{"formula": "cubic Tl3TaTe4", "sg": "I-43m", "xc": "DFT (LDA)", "shear modulus (Hill average) [GPa]": 6.83, "Young's modulus (Hill average) [GPa]": 18.93, "elastic constant C11 [GPa]": 47.16, "elastic constant C12 [GPa]": 17.68, "elastic constant C44 [GPa]": 3.85}
{"formula": "monoclinic HfPd2Au4", "sg": "C2/m", "xc": "DFT (r2SCAN)", "mean interband ε2 from 800 to 2500 nm": 38}
{"formula": "orthorhombic Mn3Al4", "sg": "Immm", "xc": "r²SCAN+DMFT at 600 K with a fixed double counting", "magnetic ions' share of the states at the poorer edge of the gap by DMFT, taken as 0 if there is no gap or a wide band sets it [%]": 0.00, "mean lasting moment of the Mn atoms by DMFT [μB]": 2.06}
{"formula": "tetragonal YMgPd5P2", "sg": "P4/mmm", "xc": "DFT (r2SCAN)", "nearest neighbours (P–P) [Å]": 2.21, "nearest neighbours (Pd–P) [Å]": 2.37, "nearest neighbours (Mg–Pd) [Å]": 2.82, "nearest neighbours (Pd–Pd) [Å]": 2.82, "nearest neighbours (Y–Pd) [Å]": 3.09}